Calculated properties

With PBEsol, we obtain for CsTlIn2Cl4 (P2/m, No. 10) (remark: doubtful) a direction-averaged hole mass mh (harmonic mean) of 1.206 mₑ. Calculations on NaTl3Ga2I6 (C2/m, No. 12) with r²SCAN+rVV10 yield a Tl 6s orbital occupancy per atom of 2.0, a DOS-weighted average of E − E_VBM over occupied Tl 6s states of -4.52 eV, a Tl 6p orbital occupancy per atom of 1.0, a Ga 4s orbital occupancy per atom of 2.0, a DOS-weighted average of E − E_VBM over occupied Ga 4s states of -3.52 eV and a Ga 4p orbital occupancy per atom of 1.1. With r²SCAN, we obtain for V3W4Cr (P4/mmm, No. 123) a DOS at the Fermi level (SOC included) of 0.51 per eV per atom and an E_coh (SOC) of 6.01 eV/atom. Calculations on SrPd6Si4 (P-6m2, No. 187) with r²SCAN yield an elastic shear modulus of 47.6 GPa, a Young's modulus of elasticity of 129 GPa, a Poisson's ratio (μ) of 0.36, a ρ_calc of 8.05 g cm⁻³, a B of 153 GPa and an AU of 0.15. Calculations on YPd2Bi (Pmmn) with r²SCAN yield an absorption cross section per unit volume of a small sphere in water from 400 to 700 nm of 17 μm²/μm³ and an absorption cross section per unit volume of a small sphere in water from 700 to 1350 nm of 4.2 μm²/μm³. With r²SCAN, we obtain for MgTaCoRu (F-43m, No. 216) a Re εr at 633 nm wavelength of 9.1 and an imaginary part of the dielectric constant at a wavelength of 633 nm of 24. With r²SCAN, we obtain for a neutral Al antisite on the In site (site 2 of 5) in In5AlN6 (P3m1, No. 156) (36-atom cell, from the pure elements) an E_form of -2.90 eV. With r²SCAN, we obtain for Hf3Sn (I4/mmm, No. 139) a mean Bader atomic volume of hafnium of 19.6 Å3 and a mean Bader atomic volume of tin of 28.2 Å3. Calculations on electrons as charge carriers in KZn(BH4)Cl2 (P21/m, No. 11) with HSE06+SOC yield a Seebeck coefficient α for a doping density of 1e+18/cm³ at 600 K of -514 μV K⁻¹, a Seebeck coefficient α for a doping density of 1e+19/cm³ at 600 K of -318 μV K⁻¹, a Seebeck coefficient α for a doping density of 1e+20/cm³ at 600 K of -140 μV K⁻¹ and a Seebeck coefficient α for a doping density of 1e+21/cm³ at 600 K of -44 μV K⁻¹. Calculations on NbCo3NiAg (R3m, No. 160) (at 4 GPa) with PBEsol yield an electronic density of states near the Fermi level (within about 0.2 eV) of 1.063 states/eV per atom, a spin polarization near the Fermi level of -42.92 % and a largest local spin magnetic moment μ_spin of 0.820 Bohr magnetons. With r²SCAN, we obtain for Li2Mg3Ir2Al (P-4m2) an Ir 5d orbital occupancy per atom of 8.7, a normalized first moment of the occupied Ir 5d projected density of states about EF of -2.38 eV, an Al 3p orbital occupancy per atom of 2.6 and a normalized first moment of the occupied Al 3p projected density of states about EF of -3.28 eV. Calculations on Pb3O2(OH)2 (I-4) with vdW-DF-cx yield a ΔHf of -1.06 eV/atom. With HSE06, we obtain for a La substitutional on Sr in SrCuScSe2S (Cmcm, No. 63) (remark: further charges may be stable) an ε(0/+) − Ev of 1.59 eV and an Ec − ε(0/+) of 0.03 eV. Calculations on Hf5ZrN3 (C2/m) with r²SCAN yield a ΔHf of -1.35 eV/atom. Calculations on Ge (001) contacted by NbB with r²SCAN yield a specific interfacial energy of 1.64 J m⁻². Calculations on electrons as charge carriers in Sn3GeO5 (P21, No. 4) with r²SCAN+SOC yield a peak thermoelectric power factor per relaxation time at 300 K of 8.6 ×10¹⁰ W/(m K² s), a peak thermoelectric power factor per relaxation time at 600 K of 25 ×10¹⁰ W/(m K² s) and a peak thermoelectric power factor per relaxation time at 900 K of 41 ×10¹⁰ W/(m K² s). With r²SCAN, we obtain for Li2AgNbS4 (Pmn21, No. 31) a principal component of the electric field gradient at the niobium site of -0.62 ×10²¹ V/m², a Nb quadrupolar asymmetry parameter ηQ of 0.47, an abs(CQ) for Nb of 4.77 MHz and a highest Nb NQR frequency of 0.781 MHz. With SOGGA11, we obtain for CoGaB2O6 (R-3, No. 148) (spins alternating (10-10) planes) a largest local spin magnetic moment μ_spin of 0.000 Bohr magnetons. With r²SCAN, we obtain for Mo2Ni3P (P63/mmc) (remark: the magnetic order is undecided) a magnetization M of 0.21 μ_B/atom. Calculations on Sc6Al2O (Fm-3m, No. 225) with WC yield a ΔHf of -0.96 eV/atom. With r²SCAN, we obtain for Ag4Se (I4/m, No. 87) a reflectivity at 450 nm of 46 %, a reflectivity at 550 nm of 43 %, a reflectivity at 633 nm of 45 % and a reflectivity at 650 nm of 44 %. Calculations on AgBS2 (R3c, No. 161) with r²SCAN yield an rms thermal displacement of Ag atoms parallel to c at 298 K of 0.239 angstrom, a r.m.s. amplitude of thermal vibration of Ag transverse to the c-axis at T = 298 K of 0.187 angstrom, an rms thermal displacement of B atoms parallel to c at 298 K of 0.159 angstrom, a r.m.s. amplitude of thermal vibration of B transverse to the c-axis at T = 298 K of 0.127 angstrom, an rms thermal displacement of S atoms parallel to c at 298 K of 0.201 angstrom and a r.m.s. amplitude of thermal vibration of S transverse to the c-axis at T = 298 K of 0.128 angstrom. Calculations on SrCa2Te3 (P-3m1, No. 164) with GAM yield a Debye temperature from elastic constants of 218.5 K. Calculations on a S substitutional on O paired with a Si substitutional on Hf in monoclinic HfO2 (P21/c, No. 14) with HSE06 (remark: a level of S_O–Si_Hf may be missing) yield a metastable ε(0/+) − Ev of 1.37 eV, a metastable Ec − ε(0/+) of 4.32 eV, a metastable ε(−/0) − Ev of 5.44 eV and a metastable Ec − ε(−/0) of 0.25 eV. Calculations on Nb3Zn3N (Fd-3m, No. 227) with r²SCAN yield a Nb 4d partial density of states at the Fermi level per eV per Nb atom of 1.06, a Zn 3d partial density of states at the Fermi level per eV per Zn atom of 0.021 and a N 2p partial density of states at the Fermi level per eV per N atom of 0.17. Calculations on Bi12WO20 (I23) with r²SCAN yield a V/N of 17.1 A^3/atom. Calculations on Ti15.5Ta7.3Ge6.3Nb2.5O68.3 glass with r²SCAN+rVV10 (remark: a learned potential made the glass; this method failed its lab check; its conductivities tend to be low) yield a 100 K thermal conductivity by the Allen-Feldman (AF) method of 0.411 W/m-K, a 150 K thermal conductivity by the Allen-Feldman (AF) method of 0.572 W/m-K, a 200 K thermal conductivity by the Allen-Feldman (AF) method of 0.687 W/m-K, a 250 K thermal conductivity by the Allen-Feldman (AF) method of 0.771 W/m-K, a 400 K thermal conductivity by the Allen-Feldman (AF) method of 0.916 W/m-K and a 500 K thermal conductivity by the Allen-Feldman (AF) method of 0.964 W/m-K. Calculations on kukharenkoite-(La) (Ba2La(CO3)3F) (at 300 K) with r²SCAN yield a frequency ω at which the normalized cumulative κL reaches 50% of 50 cm⁻¹. Calculations on RuRhP (F-43m, No. 216) with r²SCAN yield a V/N of 13.9 A^3/atom. With HSE06, we obtain for Ga2S2Te (I41md, No. 109) (+3% uniaxial strain along [100]) a theoretical band gap Eg of 2.97 eV. With r²SCAN, we obtain for CrOBr2 (Immm) a mean atomic spin moment of chromium including its induced spin density of 2 Bohr magnetons. With r²SCAN+U, we obtain for Co2ZrGe4O12 (P4/nbm, No. 125) a principal component of the electric field gradient at the cobalt site of 11.2 ×10²¹ V/m², a Co quadrupolar asymmetry parameter ηQ of 0.51, an abs(CQ) for Co of 114 MHz, a highest Co NQR frequency of 23.7 MHz, a principal component of the electric field gradient at the zirconium site of 8.74 ×10²¹ V/m² and a Zr quadrupolar asymmetry parameter ηQ of 0.00.